DFT results

rhombohedral Ta4Ti (space group R-3m)
functional: HSE06
cell volume V (hexagonal axes, Z = 3): 268.3 Å³

orthorhombic Rh3B2 (space group Imma)
functional: MACE-MPA-0 (machine-learned potential)
unit cell volume (20 atoms): 232.7 Å³

hexagonal Ni2Au3Sr (space group P6/mmm)
functional: AM05
unit cell volume: 107.5 Å³
number of formula units Z: 1
volume per atom: 17.91 Å³

B2 PdTi (space group Pm-3m)
functional: MACE-MPA-0 (machine-learned potential)
unit cell volume (2 atoms): 32.33 Å³

PuPtPb (space group F-43m)
functional: r²SCAN
cell volume: 311.6 Å³
number of formula units Z: 4

triclinic C10H4I2O3 (space group P-1)
functional: r2SCAN+rVV10
unit cell volume: 500.5 Å³
number of atoms in the cell: 38

trigonal MoTa4VC6 (space group P-3m1)
functional: HSE06
conventional cell volume (12 atoms): 126.0 Å³

orthorhombic La2GeTe4 (space group Pbam)
functional: r2SCAN+rVV10
conventional cell volume (14 atoms): 467.7 Å³

Cu3Au-type Pt3Zn
functional: MACE-MPA-0 (machine-learned potential)
volume of the conventional unit cell: 60.56 Å³
number of atoms in the cell: 4

monoclinic AgSr2 (space group C2/m)
functional: r²SCAN
unit cell volume: 479.0 Å³
number of formula units Z: 4
volume per atom: 39.92 Å³

Mo4Ni3Al5B4 (space group Pmmm)
functional: GGA-PBEsol
unit cell volume (Z = 1): 182.1 Å³
volume per atom: 11.38 Å³

hexagonal copper(II) sulphide (space group P63mc)
functional: HSE06
volume of the conventional unit cell: 279.3 Å³
number of atoms in the cell: 16

CdZnO2 (space group P3m1)
functional: GGA-PBEsol
unit cell volume: 167.4 Å³
number of formula units Z: 3

PtPdSi2 (space group Pmn21)
functional: PET-OMAD-S (machine-learned potential)
unit cell volume: 117.6 Å³
number of formula units Z: 2
volume per atom: 14.70 Å³

monoclinic K4CsF5 (space group C2/m)
functional: PBEsol+D3(BJ)
cell volume (20 atoms): 379.4 Å³

cubic perovskite lead metastannate
functional: optB88-vdW
volume of the unit cell: 71.28 Å³
number of atoms in the cell: 5

rhombohedral LiRb4I5 (space group R-3m)
functional: r²SCAN
unit cell volume (hexagonal axes): 1366 Å³
number of atoms in the cell: 30

rhombohedral Mo2WV2 (space group R-3m)
functional: r²SCAN
unit cell volume (hexagonal axes): 219.8 Å³
number of formula units Z: 3

rhombohedral AlSc3O6 (space group R-3)
functional: r2SCAN+rVV10
unit cell volume (hexagonal axes): 655.2 Å³
number of atoms in the cell: 60

tetragonal Li2AgF3 (space group I4/mmm)
functional: PET-MAD-S 1.6 (machine-learned potential)
volume of the unit cell (12 atoms): 140.9 Å³
volume per atom: 11.74 Å³

cubic ZnCuTiMg (space group F-43m)
functional: GGA-PBEsol
volume of the unit cell (Z = 4): 237.2 Å³

Mo3WRu10Cu2 (space group Imm2)
functional: GGA-PBEsol
volume of the unit cell: 434.5 Å³
number of formula units Z: 2
volume per atom: 13.58 Å³

CaHfIrGa (space group F-43m)
functional: GGA-PBEsol
volume of the conventional unit cell: 276.7 Å³
number of formula units Z: 4

rhombohedral TiHfN2 (space group R-3m)
functional: r²SCAN
conventional cell volume (hexagonal axes, 12 atoms): 127.3 Å³